At the r²SCAN+rVV10 with HSE06 band edges level, N_Se in Mg2Cd2Te3Se (C2, No. 5) (optimal growth conditions for forming the defect) (remark: further charges may be stable) shows a formation energy for EF in the middle of the band gap of 1.71 eV.

According to r²SCAN+rVV10 with HSE06 band edges, Ti_Nb in Cu6NbVTe8 (P-42m, No. 111) (optimal growth conditions for forming the defect) has a formation energy for EF in the middle of the band gap of -0.27 eV.

According to r²SCAN+rVV10 with HSE06 band edges, Ni_Zn in CsTmZnSe3 (Cmcm, No. 63) (optimal growth conditions for forming the defect) has a formation energy for EF in the middle of the band gap of 0.17 eV.

According to r²SCAN with HSE06 band edges, interstitial H in Si(CN2)2 (Pn-3m) (in the growth that favours it most) (remark: The perfect crystal gains by a distortion that a defect or a carrier set off in another calculation, so it is probably unstable at 0 K, and these numbers are for the undistorted form) has a formation energy for EF in the middle of the band gap of 1.75 eV.

According to r²SCAN with HSE06 band edges, H_i in Sr2Zr3O8 (C2/m, No. 12) (optimal growth conditions for forming the defect) has a formation energy for EF in the middle of the band gap of 0.28 eV.

At the r²SCAN+rVV10 with HSE06 band edges level, V_Mo in MoSeS (molybdenum sulfide selenide) (P-6m2, No. 187) (1d position, fractional coordinates 1/3, 2/3, 0.5, growth conditions that best promote this defect) shows a formation energy for EF in the middle of the band gap of 3.58 eV.

According to r²SCAN with HSE06 band edges, interstitial Mg in Mg3BN3 (P4/mmm) (in the growth that favours it most) (remark: further charges may be stable) has a formation energy for EF in the middle of the band gap of 3.63 eV.

According to r²SCAN with HSE06 band edges, C on N's site in MgGa2GeN4 (I-42m) (in the growth that favours it most) has a formation energy for EF in the middle of the band gap of 2.55 eV.

According to r²SCAN with HSE06 band edges, Si_Be in Ag2BeSiSe4 (I-4, No. 82) (optimal growth conditions for forming the defect) has a formation energy for EF in the middle of the band gap of 1.83 eV.

At the r²SCAN+rVV10 with HSE06 band edges level, Se_i in Mg2TeSe (I-42d, No. 122) (optimal growth conditions for forming the defect) (remark: further charges may be stable) shows a formation energy for EF in the middle of the band gap of 2.14 eV.

At the r²SCAN with HSE06 band edges level, V on Ge's site in Na8GeAs4 (Fd-3m) (in the growth that favours it most) (remark: Its formation energy is below zero at every Fermi level, so either the crystal takes up this defect in bulk, or a competing phase that would limit it isn't listed) shows a formation energy for EF in the middle of the band gap of -0.68 eV.

At the r²SCAN with HSE06 band edges level, Tm_Ba in BaAl4O7 (Pmn21, No. 31) (optimal growth conditions for forming the defect) (remark: further charges may be stable) shows a formation energy for EF in the middle of the band gap of 0.94 eV.

At the r²SCAN with HSE06 band edges level, V_Y in Y4Al2O9 (YAM) (P21/c, No. 14) (Wyckoff 4e, fractional coordinates (0.41, 0.63, 0.06), defect formation energy minimized over allowed chemical potentials) shows a formation energy for EF in the middle of the band gap of 1.93 eV.

At the r²SCAN+rVV10 with HSE06 band edges level, Nb_Th in K2ThSeS2 (C2/m, No. 12) (optimal growth conditions for forming the defect) shows a formation energy for EF in the middle of the band gap of 1.33 eV.

According to r²SCAN+rVV10 with HSE06 band edges, V_Ag in AgIn3P2Se2 (P-4m2, No. 115) (optimal growth conditions for forming the defect) has a formation energy for EF in the middle of the band gap of 0.54 eV.

According to r²SCAN with HSE06 band edges, Sb_i in Sb2O3 (antimony trioxide) (Pccn, No. 56) (optimal growth conditions for forming the defect) has a formation energy for EF in the middle of the band gap of 2.22 eV.